Calculated properties

VAlK$_{6}$O$_{6}$ [Cm] was studied in r²SCAN+U, where its unit cell volume equals 493.4 Å³, its number of atoms in the cell equals 28 and its volume per atom equals 17.62 Å³.

AlFeMn [P4/nmm] was studied in GGA-PBEsol, where its volume of the unit cell (Z = 2) equals 68.35 Å³.

GaSbN$_{2}$ [P3m1] was studied in MACE-MPA-0 (machine-learned potential), where its cell volume V equals 69.04 Å³, its number of atoms in the cell equals 4 and its volume per atom equals 17.26 Å³.

Pd4Se [P-421c] was studied in r²SCAN, where its volume of the conventional unit cell (10 atoms) equals 158.3 Å³.